Calculated properties

| crystal | space group | theory | result |
|---|---|---|---|
| LaNiIrGa2 | P4/nmm | DFT-r2SCAN | lanthanum electric field gradient (Vzz) -3.43 ×10²¹ V/m²; asymmetry parameter of the electric field gradient at La 0.00; abs(CQ) for La 17.1 MHz; maximum lanthanum nuclear quadrupole resonance (NQR) frequency 3.66 MHz; nickel electric field gradient (Vzz) -2.14 ×10²¹ V/m²; asymmetry parameter of the electric field gradient at Ni 0.00 |
| monoclinic Fe4B6O12S | Cm, No. 8 | r2SCAN+U | sulfur electric field gradient (Vzz) -0.63 ×10²¹ V/m²; asymmetry parameter of the electric field gradient at S 0.85; abs(CQ) for S 1.06 MHz; maximum sulfur nuclear quadrupole resonance (NQR) frequency 0.594 MHz |
| hexagonal manganese antimonide | - | DFT-r2SCAN | manganese electric field gradient (Vzz) -2.87 ×10²¹ V/m²; asymmetry parameter of the electric field gradient at Mn 0.00; abs(CQ) for Mn 22.9 MHz; maximum manganese nuclear quadrupole resonance (NQR) frequency 6.88 MHz; antimony electric field gradient (Vzz) 3.85 ×10²¹ V/m²; asymmetry parameter of the electric field gradient at Sb 0.00 |
| C49 titanium disilicide | - | DFT-r2SCAN | titanium electric field gradient (Vzz) -0.75 ×10²¹ V/m²; asymmetry parameter of the electric field gradient at Ti 0.32; abs(CQ) for Ti 4.48 MHz; maximum titanium nuclear quadrupole resonance (NQR) frequency 0.951 MHz |
| nickelaustinite CaNi(AsO4)(OH) | - | r2SCAN+U | calcium electric field gradient (Vzz) -3.51 ×10²¹ V/m²; asymmetry parameter of the electric field gradient at Ca 0.19; abs(CQ) for Ca 3.46 MHz; maximum calcium nuclear quadrupole resonance (NQR) frequency 0.739 MHz; nickel electric field gradient (Vzz) -9.79 ×10²¹ V/m²; asymmetry parameter of the electric field gradient at Ni 0.07 |
| tetragonal Ra2MnTaO6 | I4/mmm, No. 139 | r2SCAN+U | tantalum electric field gradient (Vzz) -28.9 ×10²¹ V/m²; asymmetry parameter of the electric field gradient at Ta 0.00; abs(CQ) for Ta 2217 MHz; maximum tantalum nuclear quadrupole resonance (NQR) frequency 475 MHz |
| orthorhombic Sr5PdAg2 | Pbam, No. 55 | DFT-r2SCAN | palladium electric field gradient (Vzz) -6.66 ×10²¹ V/m²; asymmetry parameter of the electric field gradient at Pd 0.37; abs(CQ) for Pd 106 MHz; maximum palladium nuclear quadrupole resonance (NQR) frequency 31.1 MHz; silver electric field gradient (Vzz) -1.63 ×10²¹ V/m²; asymmetry parameter of the electric field gradient at Ag 0.02 |
| trigonal HgVAsO6 | P312, No. 149 | DFT-r2SCAN | vanadium electric field gradient (Vzz) 2.22 ×10²¹ V/m²; asymmetry parameter of the electric field gradient at V 0.00; abs(CQ) for V 2.79 MHz; maximum vanadium nuclear quadrupole resonance (NQR) frequency 0.598 MHz; asymmetry parameter of the electric field gradient at As 0.00 |
| monoclinic RhIrAs6 | C2/m, No. 12 | DFT-r2SCAN | rhodium electric field gradient (Vzz) -1.99 ×10²¹ V/m² |
| orthorhombic Sr2CdSbP | Cmc21, No. 36 | r2SCAN+rVV10 | cadmium electric field gradient (Vzz) -5.22 ×10²¹ V/m²; asymmetry parameter of the electric field gradient at Cd 0.59; antimony electric field gradient (Vzz) -21.8 ×10²¹ V/m²; asymmetry parameter of the electric field gradient at Sb 0.70; abs(CQ) for Sb 286 MHz; maximum antimony nuclear quadrupole resonance (NQR) frequency 79.6 MHz |
| SrAu10Ge2 | Fmmm | DFT-r2SCAN | strontium electric field gradient (Vzz) 2.92 ×10²¹ V/m²; asymmetry parameter of the electric field gradient at Sr 0.60; abs(CQ) for Sr 21.6 MHz; maximum strontium nuclear quadrupole resonance (NQR) frequency 3.49 MHz; germanium electric field gradient (Vzz) 4.02 ×10²¹ V/m²; asymmetry parameter of the electric field gradient at Ge 0.90 |
| tetragonal BaFeAsO | P4/nmm, No. 129 | DFT-r2SCAN | barium electric field gradient (Vzz) 4.46 ×10²¹ V/m²; asymmetry parameter of the electric field gradient at Ba 0.02; abs(CQ) for Ba 25.4 MHz; maximum barium nuclear quadrupole resonance (NQR) frequency 12.7 MHz; iron electric field gradient (Vzz) 3.33 ×10²¹ V/m²; asymmetry parameter of the electric field gradient at Fe 0.00 |
| monoclinic BiSe2 (bismuth diselenide) | C2/m, No. 12 | r2SCAN+rVV10 | bismuth electric field gradient (Vzz) 7.24 ×10²¹ V/m²; asymmetry parameter of the electric field gradient at Bi 0.33; abs(CQ) for Bi 73.8 MHz; maximum bismuth nuclear quadrupole resonance (NQR) frequency 12.2 MHz |
| monoclinic Y2Ti4Zn3N3 | C2/c, No. 15 | DFT-r2SCAN | yttrium electric field gradient (Vzz) 5.35 ×10²¹ V/m²; asymmetry parameter of the electric field gradient at Y 0.20 |
| KPbYBr6 | P-31c | r2SCAN+rVV10 | yttrium electric field gradient (Vzz) -0.044 ×10²¹ V/m²; asymmetry parameter of the electric field gradient at Y 0.00; bromine electric field gradient (Vzz) -11.1 ×10²¹ V/m²; asymmetry parameter of the electric field gradient at Br 0.35; abs(CQ) for Br 82.9 MHz; maximum bromine nuclear quadrupole resonance (NQR) frequency 42.3 MHz |
| LiPbGaF6 | P312 | DFT-r2SCAN | lithium electric field gradient (Vzz) -0.012 ×10²¹ V/m²; asymmetry parameter of the electric field gradient at Li 0.00; abs(CQ) for Li 0.011 MHz; maximum lithium nuclear quadrupole resonance (NQR) frequency 0.006 MHz; lead electric field gradient (Vzz) -7.72 ×10²¹ V/m²; asymmetry parameter of the electric field gradient at Pb 0.00 |
| triclinic KAg2MoBr8 | P-1, No. 2 | r2SCAN+U+rVV10 | potassium electric field gradient (Vzz) -1.97 ×10²¹ V/m²; asymmetry parameter of the electric field gradient at K 0.83; abs(CQ) for K 2.87 MHz; maximum potassium nuclear quadrupole resonance (NQR) frequency 1.59 MHz; silver electric field gradient (Vzz) 6.58 ×10²¹ V/m²; asymmetry parameter of the electric field gradient at Ag 0.24 |
| rhombohedral MgIn4SnSe8 | R3m, No. 160 | r2SCAN+rVV10 | magnesium electric field gradient (Vzz) -0.13 ×10²¹ V/m²; asymmetry parameter of the electric field gradient at Mg 0.00; abs(CQ) for Mg 0.648 MHz; maximum magnesium nuclear quadrupole resonance (NQR) frequency 0.195 MHz; tin electric field gradient (Vzz) -1.69 ×10²¹ V/m²; asymmetry parameter of the electric field gradient at Sn 0.00 |
| C25H20Cl4O8S4Si | I-4 | r2SCAN+rVV10 | chlorine electric field gradient (Vzz) 40.5 ×10²¹ V/m²; asymmetry parameter of the electric field gradient at Cl 0.02; abs(CQ) for Cl 80.1 MHz; maximum chlorine nuclear quadrupole resonance (NQR) frequency 40.0 MHz |
| orthorhombic FrPdF5 | Imma, No. 74 | DFT-r2SCAN | francium electric field gradient (Vzz) 9.48 ×10²¹ V/m²; asymmetry parameter of the electric field gradient at Fr 0.06 |
| monoclinic Cu2GeSe3 (copper germanium selenide) | Cc, No. 9 | DFT-r2SCAN | germanium electric field gradient (Vzz) -6.17 ×10²¹ V/m²; asymmetry parameter of the electric field gradient at Ge 0.79; abs(CQ) for Ge 29.3 MHz; maximum germanium nuclear quadrupole resonance (NQR) frequency 4.62 MHz |
| tetragonal CuAu6Ge | I4/mmm, No. 139 | DFT-r2SCAN | copper electric field gradient (Vzz) -1.92 ×10²¹ V/m²; asymmetry parameter of the electric field gradient at Cu 0.00; abs(CQ) for Cu 10.2 MHz; maximum copper nuclear quadrupole resonance (NQR) frequency 5.12 MHz; germanium electric field gradient (Vzz) 1.00 ×10²¹ V/m²; asymmetry parameter of the electric field gradient at Ge 0.00 |
| orthorhombic Fe5Rh6Cu | Cmmm, No. 65 | DFT-r2SCAN | copper electric field gradient (Vzz) 0.31 ×10²¹ V/m²; asymmetry parameter of the electric field gradient at Cu 0.40; abs(CQ) for Cu 1.65 MHz; maximum copper nuclear quadrupole resonance (NQR) frequency 0.846 MHz |
| rhombohedral Y3Sc5S8 | R-3m, No. 166 | DFT-r2SCAN | yttrium electric field gradient (Vzz) -0.29 ×10²¹ V/m²; asymmetry parameter of the electric field gradient at Y 0.78 |
| monoclinic YAu2(SO4)4 | C2/m, No. 12 | DFT-r2SCAN | yttrium electric field gradient (Vzz) 1.31 ×10²¹ V/m²; asymmetry parameter of the electric field gradient at Y 0.59; sulfur electric field gradient (Vzz) 2.72 ×10²¹ V/m²; asymmetry parameter of the electric field gradient at S 0.40; abs(CQ) for S 4.56 MHz; maximum sulfur nuclear quadrupole resonance (NQR) frequency 2.34 MHz |
| monoclinic Rb2Y2PaS6 | C2/m, No. 12 | r2SCAN+rVV10 | rubidium electric field gradient (Vzz) -5.37 ×10²¹ V/m²; asymmetry parameter of the electric field gradient at Rb 0.06; abs(CQ) for Rb 17.3 MHz; maximum rubidium nuclear quadrupole resonance (NQR) frequency 8.67 MHz; yttrium electric field gradient (Vzz) 2.56 ×10²¹ V/m²; asymmetry parameter of the electric field gradient at Y 0.14 |
| orthorhombic C5H7BrO2 | P212121, No. 19 | r2SCAN+rVV10 | bromine electric field gradient (Vzz) 72.6 ×10²¹ V/m²; asymmetry parameter of the electric field gradient at Br 0.03; abs(CQ) for Br 542 MHz; maximum bromine nuclear quadrupole resonance (NQR) frequency 271 MHz |
| monoclinic La3MgC4 | C2/m, No. 12 | DFT-r2SCAN | magnesium electric field gradient (Vzz) -1.58 ×10²¹ V/m²; asymmetry parameter of the electric field gradient at Mg 0.24; abs(CQ) for Mg 7.61 MHz; maximum magnesium nuclear quadrupole resonance (NQR) frequency 2.26 MHz; carbon electric field gradient (Vzz) -3.49 ×10²¹ V/m²; asymmetry parameter of the electric field gradient at C 0.37 |
| monoclinic Ni3RhAs8 | P2/m, No. 10 | DFT-r2SCAN | rhodium electric field gradient (Vzz) 5.07 ×10²¹ V/m²; asymmetry parameter of the electric field gradient at Rh 0.51 |
| tetragonal Rb3PaSe8 | I-42m, No. 121 | r2SCAN+rVV10 | protactinium electric field gradient (Vzz) -19.1 ×10²¹ V/m²; asymmetry parameter of the electric field gradient at Pa 0.00 |
| Rb2KMnH6 | Fm-3m | DFT-r2SCAN | hydrogen electric field gradient (Vzz) 0.87 ×10²¹ V/m²; asymmetry parameter of the electric field gradient at H 0.21; abs(CQ) for H 0.060 MHz; maximum hydrogen nuclear quadrupole resonance (NQR) frequency 0.048 MHz |
| rhombohedral Ra4ScWReO12 | R3m, No. 160 | DFT-r2SCAN | rhenium electric field gradient (Vzz) 5.72 ×10²¹ V/m²; asymmetry parameter of the electric field gradient at Re 0.00; abs(CQ) for Re 268 MHz; maximum rhenium nuclear quadrupole resonance (NQR) frequency 80.4 MHz |